{"compound": "triclinic Nb1 S2", "space_group": "P1", "system": "layer: kind 1 of 3", "method": "r2SCAN+rVV10", "layer thickness z_max − z_min from atomic coordinates [angstrom]": 3.05, "relaxation strain of the exfoliated layer [%]": 0.5, "repeat distance per layer in the bulk [angstrom]": 6.09, "distance of closest approach between atoms of different layers [angstrom]": 3.55}
{"compound": "tetragonal Ce1 I2 La1 O2", "space_group": "P4mm", "method": "r2SCAN+rVV10", "layer thickness z_max − z_min from atomic coordinates [angstrom]": 6.13, "repeat distance per layer in the bulk [angstrom]": 9.12, "distance of closest approach between atoms of different layers [angstrom]": 4.22}
{"compound": "rhombohedral Br1 H1 Se1 U1", "space_group": "R3m", "method": "r2SCAN+rVV10", "layer thickness z_max − z_min from atomic coordinates [angstrom]": 3.75, "relaxation strain of the exfoliated layer [%]": 0.0, "repeat distance per layer in the bulk [angstrom]": 6.87, "distance of closest approach between atoms of different layers [angstrom]": 3.84}
{"compound": "orthorhombic H2 O4 U1", "space_group": "Pbca", "method": "r2SCAN+rVV10", "layer thickness z_max − z_min from atomic coordinates [angstrom]": 3.24, "repeat distance per layer in the bulk [angstrom]": 4.92, "distance of closest approach between atoms of different layers [angstrom]": 1.77}
{"compound": "rhombohedral S8 Sb1 Ti3", "space_group": "R-3m", "method": "r2SCAN+rVV10", "layer thickness z_max − z_min from atomic coordinates [angstrom]": 2.82, "relaxation strain of the exfoliated layer [%]": 0.0, "repeat distance per layer in the bulk [angstrom]": 5.89, "distance of closest approach between atoms of different layers [angstrom]": 3.64}
{"compound": "rhombohedral Cl1 Sc1", "space_group": "R-3m", "method": "r2SCAN+rVV10", "layer thickness z_max − z_min from atomic coordinates [angstrom]": 5.78, "relaxation strain of the exfoliated layer [%]": 0.0, "repeat distance per layer in the bulk [angstrom]": 8.85, "distance of closest approach between atoms of different layers [angstrom]": 3.67}
{"compound": "triclinic Co1 F12 P2", "space_group": "P-1", "method": "r2SCAN+U+rVV10", "layer thickness z_max − z_min from atomic coordinates [angstrom]": 6.56, "repeat distance per layer in the bulk [angstrom]": 7.77, "distance of closest approach between atoms of different layers [angstrom]": 2.81}